* tetragonal KYZrO₄ [#113]: GGA-PBEsol unit cell volume (28 atoms) 418.6 Å³
* tetragonal MgSc₂Hf [#123]: rVV10 unit cell volume (Z = 1) 92.80 Å³, volume per atom 23.20 Å³